| crystal | symmetry | case | theory | result |
|---|---|---|---|---|
| hexagonal LuPtP | P6̄m2 | - | r²SCAN | ρ × λ (worst axis) 17.7 ×10⁻¹⁶ Ω m² |
| hexagonal Hf₃Ti₂As₃ | P6₃/mcm | - | r²SCAN | colour parameter L* 77; color coordinate a* -5; CIELAB b* 6; C* 8 |
| tetragonal LiY₂Ag | P4/mmm | - | r²SCAN | minimum optical phonon frequency ω_min at the Γ point (imaginary modes negative) 84.81 1/cm |
| orthorhombic Ca₅In₂P₆ | Pbam | absolute temperature 600 K | r²SCAN | intragrain lattice thermal conductivity along a for a grain size of 100 nm 0.98 W/(m·K); intragrain lattice thermal conductivity along b for a grain size of 100 nm 1.0 W/(m·K); intragrain lattice thermal conductivity along c for a grain size of 100 nm 1.7 W/(m·K) |
| hexagonal tin monosulfide | P6₃mc | - | r2SCAN+rVV10 | nearest-neighbour bond length d(Sn–S) 2.63 angstrom |
| α-Fe₆Ga₅ | - | - | r²SCAN | Fe 3d PDOS per atom integrated over occupied states 6.7; occupied Fe 3d band centre relative to E_F -2.78 eV; Ga 4s PDOS per atom integrated over occupied states 1.2; occupied Ga 4s band centre relative to E_F -7.06 eV; Ga 4p PDOS per atom integrated over occupied states 2.4; occupied Ga 4p band centre relative to E_F -4.00 eV |
| tetragonal Mg₄Zn₃Ga | P4/mmm | - | HSE | calculated bandgap energy 0.00 eV |
| monoclinic Na₃GdI₆ | C2 | - | r2SCAN+U ΔSCF, scaled to measurement | estimated position of the lowest-energy 4f–5d absorption of trivalent cerium 3.16 eV |
| tetragonal Mg₄AlSn | P4/mmm | - | r²SCAN | ρ × λ (worst axis) 22.3 ×10⁻¹⁶ Ω m² |
| monoclinic ScZrCu₃ | C2/m | - | r²SCAN | volume per atom 16.1 A^3/atom |
| NiHfCl6 | P-31c | at 600 K | r2SCAN+U+rVV10 | lattice thermal conductivity 1.1 W/(m·K); phonon thermal conductivity of the isotopically pure crystal 1.1 W/(m·K); phonon thermal conductivity κ_ph in grains of size 100 nm 0.96 W/(m·K); lattice thermal diffusivity α_L 0.65 mm²/s; volumetric specific heat at constant volume 1.69 MJ/(m³ K); specific-heat-weighted anharmonic phonon linewidth in percent of frequency 5.7 |
| rhombohedral RbAu₃Si | R3m | - | DFT-LDA | c44 14.16 GPa; ν_H 0.394; polycrystalline longitudinal sound velocity 3.090 km/s; aggregate shear-wave velocity V_S 1.295 km/s; elastic Debye temperature θ_D 155.2 K |